First-principles data

| Formula | Symmetry | System | Method | Remark | Result |
|---|---|---|---|---|---|
| SnHgNa₂S₄ | I4̄ | - | HSEsol | - | heat of formation -0.8 eV atom⁻¹ |
| CrZnFrF₆ | Imma | - | r2SCAN+U | - | magnetic moment 0.0 μB/atom |
| Sr₂P₇I | P2₁3 | - | r2SCAN+rVV10 | - | mean atoms-in-molecules (AIM) charge on Sr 1.52 e; mean atoms-in-molecules (AIM) charge on P -0.33 e; mean atoms-in-molecules (AIM) charge on I -0.72 e |
| PdRb₂F₅ | P4/mmm | external pressure of 5 GPa | r2SCAN | - | lowest ω_opt(Γ) (< 0 if imaginary) 73.62 cm-1 |
| Ta₅ZrC₆ | P3̄m1 | - | r2SCAN-L | doubtful: it includes the strain energy of another functional's geometry | heat of formation -0.8 eV atom⁻¹ |
| Pd9AuZn2 | P4/mmm | - | r2SCAN | - | unscreened plasma frequency 4.81 eV; Fermi velocity vF (rms) 3.68 ×10⁵ m/s; bulk resistivity × electron mean free path 9.96 ×10⁻¹⁶ Ω m²; plasma frequency along the direction where it is lowest 4.44 eV; maximum Drude plasma frequency 4.99 eV; ρ × λ (best axis) 9.35 ×10⁻¹⁶ Ω m² |
| Pt₆Ni₅Fe | Immm | - | r2SCAN | - | local magnetic moment on Fe 3.40 μB |
| Al₂Zn₉Ca₃ | Immm | (100) surface plane, Al2Zn9Ca3-terminated, with Al2Zn9Ca3 beneath | r2SCAN | - | shift of the outer Al atoms toward the vacuum, relative to the slab midplane -0.06 Å |
| LuGa2 | P6/mmm | - | LDA | - | electronic density of states near the Fermi level (within about 0.2 eV) 0.367 states/eV per atom; ⟨vF⟩ 7.074 10⁵ m/s |
| Sr2CaGeN | P4/mmm | - | r2SCAN+rVV10 | - | imaginary part of the dielectric constant due to interband transitions at 3 eV 6.5; imaginary part of the dielectric constant due to interband transitions at 5 eV 4.0 |
| Li3Mg2NpO6 | C2/m | - | r2SCAN | - | average volume per atom 10 Å^3/atom |
| ZrCuGe2 | P4/nmm | - | r2SCAN | - | heat of formation -0.5 eV atom⁻¹ |